{"formula": "NbCr4C3", "sg": "R-3m", "xc": "r²SCAN", "largest atom-resolved magnetic moment [μ_B]": 2.13, "net magnetization [T]": 0.00, "absolute DOS spin polarization at E_F [%]": 0.00}
{"formula": "Mo3Cu", "sg": "Pm-3n", "xc": "r²SCAN", "cell volume per atom [Å3/atom]": 14.6}
{"formula": "I-42d MgSiAs2(001) on I-42d ZnSnP2(100), fit 3", "xc": "HSE06", "remark": "not checked against measurements", "ΔE_v (MgSiAs2 relative to ZnSnP2) [eV]": 0.06, "ΔE_c (MgSiAs2 relative to ZnSnP2) [eV]": 0.10}
{"formula": "TeO2", "sg": "Fdd2", "xc": "r²SCAN", "remark": "signs depend on the cell's orientation", "electronic contribution to the Pockels coefficient r42 [pm/V]": -0.91, "electronic contribution to the Pockels coefficient r51 [pm/V]": -0.21, "electronic contribution to the Pockels coefficient r33 [pm/V]": -1.89, "electronic contribution to the Pockels coefficient r13 [pm/V]": -0.16, "electronic contribution to the Pockels coefficient r23 [pm/V]": -0.59}
{"formula": "CuAl6(PO4)4(OH)8·4H2O", "sg": "P-1", "xc": "HSE06", "computed minimum direct band gap [eV]": 4.20}
{"formula": "Y2OsB6", "sg": "Pbam", "xc": "r²SCAN", "⟨q_Bader⟩(Y) [e]": 1.75, "⟨q_Bader⟩(Os) [e]": -0.16, "⟨q_Bader⟩(B) [e]": -0.55}
{"formula": "α-Al2O3", "sg": "R-3c", "case": "complex of a Si substitutional on Al and a Zn substitutional on Al (SiAl–ZnAl)", "xc": "r²SCAN", "binding energy E_b ((Si(Al)-Zn(Al))^{••} formed from Si(Al)^{•} + Zn(Al)^{•}, positive = bound) [eV]": -0.28, "binding energy E_b ((Si(Al)-Zn(Al))^{•} formed from Si(Al)^{•} + Zn(Al)^{×}, positive = bound) [eV]": 0.17, "binding energy E_b ((Si(Al)-Zn(Al))^{×} formed from Si(Al)^{•} + Zn(Al)′, positive = bound) [eV]": 0.63, "binding energy E_b ((Si(Al)-Zn(Al))′′ formed from Si(Al)′ + Zn(Al)′, positive = bound) [eV]": -0.03}
{"formula": "ZrSnS2Se2", "sg": "P-3m1", "case": "Al substitutional on Sn (AlSn), on 1 of 4 sublattice sites", "xc": "HSE06+D3(BJ)", "computed largest gap near E_F [eV]": 0.549, "computed energy separation between the highest filled and lowest empty states [eV]": 0.000}
{"formula": "TaW2", "sg": "I4/mmm", "xc": "GGA-PBEsol", "formation energy [eV/atom]": -0.12}
{"formula": "U2PuN3", "sg": "Immm", "xc": "r²SCAN", "size of the spin moment per uranium atom with spin-orbit interaction included [μ_B]": 1.19, "size of the spin moment per plutonium atom with spin-orbit interaction included [μ_B]": 4.01}
{"formula": "Zr4GeP", "sg": "P4/mcc", "xc": "r²SCAN", "size of the Ge NMR quadrupolar coupling C_Q [MHz]": 62.7, "highest Ge NQR frequency [MHz]": 10.5, "P-site V_zz [×10²¹ V/m²]": 7.57, "EFG asymmetry (P)": 0.00}
{"formula": "Ca16La7BeSb8O48", "sg": "P1", "xc": "r²SCAN", "calculated density [g/cm^3]": 5.05, "E_hull (compound itself excluded from the hull) [meV per atom]": 85, "cohesive energy E_c [eV/atom]": 5.55, "density of states at the Fermi energy [per eV per atom]": 0.17}